La2CuTiO6 [P21/m] by HSE06 hybrid DFT => enthalpy of formation -2.94 eV/atom
ThCr2Si2-type BaRu2As2, Si at infinite dilution by r2SCAN meta-GGA (remark: it replaces As; with a chemical potential of -1.35 eV for the replaced atom) => ΔH_sol (elemental solute reference) -1.02 eV
GaBF4 [I-42m, tetragonal] by r2SCAN meta-GGA => average QTAIM charge of Ga 0.95 e, average QTAIM charge of B 2.52 e, average QTAIM charge of F -0.87 e
MnZr6Cl15 [Im-3m, cubic] by r2SCAN+rVV10 => plasma frequency ωp 0.19 eV, √⟨v_F²⟩ 1.15 ×10⁵ m/s, spin polarization of the current -100 %